Calculated properties

TM gives Ta3Co5 (space group Cmmm) (-2.4% uniaxial strain along [010]) a calculated band gap of 0.00 eV.